Computed values

Ba-Sr-In compound BaSr2In3 in P4/mmm, (110) surface, 8.6 Å film / PET-OMat-S (machine-learned potential) / surface energy 0.42 J/m²
SrHfN2 (strontium hafnium nitride) in P4/nmm, at 600 K / r²SCAN / lattice thermal conductivity (a) 3.4 W/(m K) / lattice thermal conductivity (b) 3.4 W/(m K) / lattice thermal conductivity (c) 2.8 W/(m K)
PaHTeBr in R3m / r²SCAN+rVV10 / field gradient Vzz (H) -0.44 ×10²¹ V/m² / field gradient's asymmetry (H) 0.00 / quadrupole coupling size (H) 0.030 MHz / highest NQR line (H) 0.023 MHz / field gradient Vzz (Te) 2.05 ×10²¹ V/m² / field gradient's asymmetry (Te) 0.00
AuSbF6 in P-1 / r²SCAN+SOC / valence spin splitting 0.00 meV / valence spin splitting coefficient α 0.00 eV Å / conduction spin splitting 0.00 meV / conduction spin splitting coefficient α 0.00 eV Å
SrNi2(AsO4)2 in R-3 / r²SCAN+U / rms displacement along one axis at 298 K (Sr) 0.133 Å / rms displacement along one axis at 298 K (Ni) 0.074 Å / rms displacement along one axis at 298 K (As) 0.069 Å / rms displacement along one axis at 298 K (O) 0.094 Å
Cr-Sn compound Cr8Sn in I4/mmm / GGA-PBEsol / theoretical band gap 0.00 eV
Ni3Sb in P63/mmc / SCAN / density of states within about 0.4 eV of the Fermi level 0.779 states/eV per atom
ordered CsCd0.5Zn1.5F6 in R-3m / HSE06 / sizes of the largest moments within atomic spheres (Zn) 0.18 μB / sizes of the largest moments within atomic spheres (F) 0.14 μB
NiGeS3 in C2/m / r²SCAN+SOC (remark: The undoped crystal's own electrons and holes change the coefficient by 10 μV/K or more up to 10¹⁹ per cm³ at 900 K, and the second set's often at heavier doping and lower temperature too. Those values, of which some even have their sign reversed, hang on the gap, and on giving electrons and holes the same relaxation time. r2SCAN usually makes a gap too narrow) / undoped Seebeck coefficient with scattering by density of states (600 K) -784 μV/K / undoped Seebeck coefficient with scattering by density of states (900 K) -529 μV/K
MgCrSi2O6 in C2/c / r²SCAN+U / electron effective mass 4.60 electron masses
Y-Pd compound YPd in Pnma / r²SCAN / absorption of a small sphere in water (400 to 700 nm) 22 μm²/μm³ / absorption of a small sphere in water (700 to 1350 nm) 6.4 μm²/μm³
ordered BiSbS1.5Te1.5 in P2/m / MN15 / theoretical band gap 1.44 eV
La-Au-Al compound LaAuAl3 in I4mm / r²SCAN / field gradient Vzz (La) 6.73 ×10²¹ V/m² / field gradient's asymmetry (La) 0.00 / quadrupole coupling size (La) 33.5 MHz / highest NQR line (La) 7.19 MHz
Ni3Cu2Ge2 in R-3m / r²SCAN / interband ε2 (0.5 eV) 46 / interband ε2 (0.75 eV) 40 / interband ε2 (1 eV) 23 / interband ε2 (1.25 eV) 16 / interband ε2 (1.5 eV) 13 / interband ε2 (2 eV) 14
CuFe(NO)(CN)5 in I4mm / r²SCAN / density 1.69 g/cm³
BiTi11Ge11TaO48 in Amm2 / HSE06 / density 5.66 g/cm³ / energy above competing phases 64 meV/atom
Zn-Ga-Al compound Zn5GaAl6 in C2/m / r²SCAN / states at the Fermi level 0.32 per eV per atom
Mn2CoSn in Imm2, at 300 K / r²SCAN / median free path (heat carriers) 10 nm / median speed (heat carriers) 2.8 km/s / median lifetime (heat carriers) 3.5 ps
K2CuInSb2 (potassium copper indium antimonide) in Ibam, (010) surface / r²SCAN+rVV10 / surface energy 0.21 J/m²
MgAt2O6 in P21 / r²SCAN / electrons per atom (filled shells, At 6p) 2.0 / band centre from the valence band top (filled shells, At 6p) -4.92 eV / electrons per atom (filled shells, O 2p) 5.0 / band centre from the valence band top (filled shells, O 2p) -2.15 eV
Zr-Fe-Au compound ZrFe4Au in F-43m / r²SCAN / sizes of spin moments (with spin-orbit coupling, Zr) 0.60 μB / sizes of spin moments (with spin-orbit coupling, Fe) 2.66 μB / net spin moment (with spin-orbit coupling) 9.27 μB per formula unit
Li2O (lithium oxide) in P42/mnm, (001) surface, 18.4 Å film / SCAN / theoretical smallest direct gap 3.770 eV
Ga2B2N3As in Imm2 / rev-vdW-DF2 / formation energy -0.02 eV per atom
double perovskite NaLa2TaO6, at 300 K / r²SCAN / lattice thermal conductivity 2.1 W/(m K) / isotopically pure lattice thermal conductivity 2.1 W/(m K) / lattice thermal conductivity in 100 nm grains 1.6 W/(m K) / lattice thermal diffusivity 0.86 mm²/s / isochoric heat capacity 2.43 MJ/(m³ K) / heat capacity weighted anharmonic linewidth percent of frequency 4.1